First-principles data

ErTbGeBr2 (P3m1) by HSE (remark: 4f levels left out) -> theoretical direct band gap 0.89 eV
Bi3AlGa3As (Pm) by HSE -> E_f -0.10 eV/atom
largely disordered HfOs–amorphous HfO2 interface by r²SCAN (remark: a learned potential made the glass) -> vacuum WF of the gate electrode with the dielectric removed 3.772 eV, unrelaxed work of separation 4.784 J m⁻²
Ce3Na3GeS8 (R-3m) by r²SCAN+rVV10 -> electronic DOS at the Fermi energy 1.00 per eV per atom